| compound | symmetry | functional | result |
|---|---|---|---|
| NbTiSi4 | P21/m, No. 11 | PET-MAD-S 1.6 (machine-learned potential) | volume of the conventional unit cell 173.0 Å³; number of formula units Z 2; volume per atom 14.42 Å³ |
| MoAg | Cmmm | MACE-MPA-0 (machine-learned potential) | unit cell volume (Z = 2) 66.21 Å³ |
| LuInH4F2 | I4/mmm | r2SCAN | conventional cell volume (Z = 2) 265.7 Å³; volume per atom 16.61 Å³ |
| YIn2ScN4 | Pmm2, No. 25 | r2SCAN | unit cell volume 127.7 Å³; number of formula units Z 1 |